{"formula": "Cr2(SO4)3", "sg": "R-3", "xc": "r2SCAN+U", "electron density of states mass [m_e]": 11, "effective density of conduction states at 300 K [per cm³]": 8.8e+20, "distance to the next conduction band of its spin [eV]": 0.00, "hole mass [m_e]": 14, "hole density of states mass [m_e]": 13, "effective density of valence states at 300 K [per cm³]": 1.2e+21}
{"formula": "Ti3AlC2 MAX phase", "xc": "PBE", "elastic constant C33 [GPa]": 295, "elastic constant C44 [GPa]": 119, "elastic constant C66 [GPa]": 139}